{"compound": "C14 Os2Sc", "method": "r2SCANh", "cell volume V [Å³]": 197.0, "number of formula units Z": 4, "volume per atom [Å³]": 16.42}
{"compound": "intermetallic BaZrNi8Sn2", "space_group": "Cmmm, No. 65", "method": "DFT (PBE)", "cell volume V (24 atoms) [Å³]": 380.6}
{"compound": "Al3Y3AgCuZn", "space_group": "P-6", "method": "PET-OMat-S (machine-learned potential)", "cell volume V [Å³]": 183.0, "number of atoms in the cell": 9, "volume per atom [Å³]": 20.33}
{"compound": "nickeline (NiAs)", "space_group": "P63/mmc", "method": "DFT (PBE)", "cell volume V (Z = 2) [Å³]": 58.20}
{"compound": "Pt2Au3Ag2", "space_group": "C2/m", "method": "EAM (force field)", "cell volume V (14 atoms) [Å³]": 226.0, "volume per atom [Å³]": 16.15}
{"compound": "Zn2Sb2S5", "space_group": "Cmc21", "method": "r2SCAN+rVV10", "cell volume V [Å³]": 3197, "number of formula units Z": 16}
{"compound": "cubic ReO3", "space_group": "Pm-3m", "method": "DFT (r2SCAN)", "cell volume V (4 atoms) [Å³]": 52.59, "volume per atom [Å³]": 13.15}
{"compound": "strontium molybdenum tin arsenide SrMo2SnAs6", "space_group": "P1, No. 1", "method": "DFT (r2SCAN)", "cell volume V (Z = 2) [Å³]": 429.8}
{"compound": "α-MoSi2", "space_group": "I4/mmm, No. 139", "method": "r2SCAN+rVV10", "cell volume V [Å³]": 79.80, "number of formula units Z": 2}
{"compound": "ordered Hf0.5Zr0.5", "space_group": "R-3m, No. 166", "method": "DFT (PBEsol)", "cell volume V (hexagonal axes) [Å³]": 131.2, "number of atoms in the cell": 6}
{"compound": "SnCa2GeSi2O10", "space_group": "P-1, No. 2", "method": "DFT (r2SCAN)", "cell volume V [Å³]": 184.3, "number of formula units Z": 1, "volume per atom [Å³]": 11.52}
{"compound": "ZrOS", "space_group": "P-4m2, No. 115", "method": "PBE+D3(BJ)", "cell volume V (Z = 2) [Å³]": 115.0, "volume per atom [Å³]": 19.17}
{"compound": "VNa3B6O13", "space_group": "P212121, No. 19", "method": "r2SCAN+rVV10", "cell volume V (92 atoms) [Å³]": 946.7}
{"compound": "Mo2TiSi2C5", "space_group": "P3m1, No. 156", "method": "DFT (PBEsol)", "cell volume V (Z = 1) [Å³]": 116.6, "volume per atom [Å³]": 11.66}
{"compound": "hafnium tungsten nitride Hf2WN3", "space_group": "Immm, No. 71", "method": "PET-MAD-S 1.6 (machine-learned potential)", "cell volume V [Å³]": 132.7, "number of atoms in the cell": 12}
{"compound": "intermetallic CoNi4Ag3", "space_group": "P4mm, No. 99", "method": "EAM (force field)", "cell volume V [Å³]": 109.2, "number of atoms in the cell": 8}
{"compound": "intermetallic AlRh2", "space_group": "I4/mmm, No. 139", "method": "DFT (PBEsol)", "cell volume V (6 atoms) [Å³]": 81.14}
{"compound": "Mg4AuTl", "space_group": "I422", "method": "SCAN", "cell volume V [Å³]": 258.3, "number of atoms in the cell": 12, "volume per atom [Å³]": 21.53}
{"compound": "Al3In4Sb6As", "space_group": "R3m, No. 160", "method": "DFT (LDA)", "cell volume V (hexagonal axes) [Å³]": 1282, "number of formula units Z": 3}
{"compound": "Li2TaNbOs2Si2", "space_group": "P-4m2", "method": "DFT (r2SCAN)", "cell volume V [Å³]": 110.4, "number of formula units Z": 1}
{"compound": "titanium tantalum aluminum carbide Ti3Ta3Al2C4", "space_group": "P-3m1, No. 164", "method": "DFT (PBEsol)", "cell volume V [Å³]": 152.6, "number of formula units Z": 1}
{"compound": "InTa3P6O24", "space_group": "Pc, No. 7", "method": "DFT (r2SCAN)", "cell volume V [Å³]": 932.3, "number of atoms in the cell": 68, "volume per atom [Å³]": 13.71}
{"compound": "Fe2TeO6", "space_group": "P42/mnm", "method": "DFT (r2SCAN)", "cell volume V (Z = 2) [Å³]": 194.7, "volume per atom [Å³]": 10.82}
{"compound": "intermetallic LiAg", "space_group": "R-3m, No. 166", "method": "PET-MAD-S 1.6 (machine-learned potential)", "cell volume V (hexagonal axes) [Å³]": 96.24, "number of formula units Z": 3}